Computed values

TaSn (P4/m)
functional: r2SCAN
conventional cell volume (Z = 5): 199.8 Å³

LaTaSi3 (P6_3/mmc)
functional: PBEsol
conventional cell volume (10 atoms): 188.9 Å³

AuPO4 (C2/c)
functional: LDA
conventional cell volume: 323.1 Å³
number of atoms in the cell: 24

Sc2TiO (P6_3/mmc)
functional: PBEsol
conventional cell volume: 123.7 Å³
number of atoms in the cell: 8